First-principles data

| formula | symmetry | case | functional | remark | result |
|---|---|---|---|---|---|
| LaCo2 | Fd-3m | spins ferromagnetic | LDA | - | density of states within about 0.2 eV of the Fermi level 1.414 states/eV per atom; largest spin moment on one atom 0.000 μB |
| zinc blende CdS | - | oxygen-on-sulfur substitution, optimal growth conditions for forming the defect | r2SCAN with HSE06 band edges | - | formation energy with Fermi level in mid gap 0.50 eV |
| bismuth manganese indium oxide BiMnInO6 | P-31c | - | r2SCAN+U | - | net magnetic moment 0.00 μB per atom |
| B2Ga2Al3P7 | R3m | cell parameters taken from B2Ga2Al3As7 | HSE06 | - | theoretical smallest direct gap 1.488 eV |
| zinc-blende BePo | F-43m | - | PBEsol, with HSE06's band energies | - | acoustic phonons' share of the holes' resistance, to the nearest 5% 35 %; momentum relaxation time of holes 160 fs; hole mobility from full matrix elements, along the best axis 960 cm²/(V s); size of the Seebeck coefficient with 10¹⁸ holes per cm³, by that model 340 μV/K; holes' density-of-states mass on HSE06's bands 0.46 mₑ; weighted hole mobility, the mobility times the density-of-states mass to the power 3/2 300 cm²/(V s) |
| C12H20N4O12P4 | P-1 | - | r2SCAN+rVV10 | - | bulk modulus 23 GPa |
| Cd3Nd intermetallic | Fm-3m | - | HSE06 | not the ground state; doubtful: the run may have ended in a false, metastable or unconverged electronic or spin state | density of states within about 0.4 eV of the Fermi level 1.143 states/eV per atom; spin polarisation near the Fermi level 64.88 %; largest spin moment on one atom 3.696 μB |
| SrIrPtGa2 intermetallic | P4/nmm | - | r2SCAN | - | formation energy -0.77 eV per atom |
| K3Li6BaMn2O8 | C2/c | neutral oxygen vacancy, at the O-rich extreme | r2SCAN+U | - | formation energy 4.89 eV |
| bismuth indium tantalum oxide BiIn2TaO8 | Cmmm | - | r2SCAN | - | electron density of states mass 0.33 m_e; effective density of conduction states at 300 K 4.7e+18 per cm³; distance to the next conduction band 3.16 eV; hole mass 2.0 m_e; hole density of states mass 1.9 m_e; effective density of valence states at 300 K 6.8e+19 per cm³ |
| cesium potassium gold antimonide Cs3KAu2Sb2 | Pm | - | r2SCAN+rVV10 | - | energy above hull 10 meV/atom; cohesive energy 2.66 eV/atom; density 5.72 g/cm³; formation energy with spin-orbit coupling -0.598 eV/atom |
| gallium selenide Ga2Se5 | C2/m | (0 0 1) facet | r2SCAN+rVV10 | - | surface energy 0.19 J/m² |
| SnS | Cmcm | holes | HSE06 + SOC | - | highest power factor over relaxation time (300 K) 9.5 ×10¹⁰ W/(m K² s); highest power factor over relaxation time (600 K) 22 ×10¹⁰ W/(m K² s); highest power factor over relaxation time (900 K) 37 ×10¹⁰ W/(m K² s) |
| SiBiSe3 | P-31m | - | rVV10 | - | lowest optical phonon at the zone centre (negative if imaginary) 23.36 cm⁻¹ |
| C18H14O3 | P-1 | - | r2SCAN+rVV10 | - | electrons per atom (filled shells, C 2p) 2.7; band centre from the valence band top (filled shells, C 2p) -5.21 eV; electrons per atom (filled shells, H 1s) 0.7; band centre from the valence band top (filled shells, H 1s) -5.50 eV; electrons per atom (filled shells, O 2p) 4.4; band centre from the valence band top (filled shells, O 2p) -4.59 eV |
| La2Co2NiPt intermetallic | Pmna | superlattice with 2/2 periodicity | r2SCAN | - | net magnetic moment 0.37 μB per atom |